- Fe<sub>3</sub>Co<sub>2</sub>Pt<sub>3</sub> (#71): DFT (r2SCAN) volume of the conventional unit cell (Z = 2) 210.1 Å³
- TiAu2 (I4/mmm): DFT (PBE) volume of the conventional unit cell (6 atoms) 103.9 Å³, volume per atom 17.32 Å³
- Ta<sub>3</sub>Pb (#63): DFT (r2SCAN) volume of the conventional unit cell 306.8 Å³, number of atoms in the cell 16, volume per atom 19.17 Å³
- CrFe<sub>5</sub>Co<sub>6</sub> (#71): DFT (r2SCAN) volume of the conventional unit cell (Z = 2) 275.8 Å³
- Ti<sub>2</sub>Bi (#139): rMS-RPBEl volume of the conventional unit cell (Z = 4) 243.6 Å³, volume per atom 20.30 Å³
- MgZn<sub>4</sub>Be<sub>3</sub>Te<sub>8</sub> (#1): DFT (r2SCAN) volume of the conventional unit cell (Z = 1) 428.6 Å³
- Li2Ca3Ga9 (Immm): DFT (r2SCAN) volume of the conventional unit cell (Z = 2) 531.7 Å³, volume per atom 18.99 Å³
- LiGaSiO4 (I212121): DFT (r2SCAN) volume of the conventional unit cell (28 atoms) 295.4 Å³, volume per atom 10.55 Å³
- Ti<sub>2</sub>W (#139): DFT (PBEsol) volume of the conventional unit cell (Z = 2) 96.37 Å³
- full-Heusler TiRu<sub>2</sub>Si: DFT (LDA) volume of the conventional unit cell 205.1 Å³, number of formula units Z 4
- La<sub>5</sub>Ge<sub>3</sub>C (#193): DFT (PBEsol) volume of the conventional unit cell (Z = 2) 469.8 Å³
- ZrMoN<sub>2</sub> (#166): DFT (PBEsol) volume of the conventional unit cell (hexagonal axes) 128.6 Å³, number of atoms in the cell 12